Computed values

| Formula | Symmetry | System | Method | Remark | Result |
|---|---|---|---|---|---|
| SrMg2As2 | P-3m1, trigonal | As self-interstitial (As(i)) | r²SCAN+rVV10 with HSE06 band edges | further charges may be stable | transition level ε(1-/0) measured from the VBM 1.09 eV; transition level ε(1-/0) measured down from the CBM 0.86 eV |
| MgCd2ZnTe4 | I-4, tetragonal | Al on the Mg site (AlMg) | DD-RSH-CAM | - | transition level ε(0/1+) measured from the VBM 2.60 eV; transition level ε(0/1+) measured down from the CBM 0.02 eV; transition level ε(1-/0) measured from the VBM 2.61 eV; transition level ε(1-/0) measured down from the CBM 0.01 eV |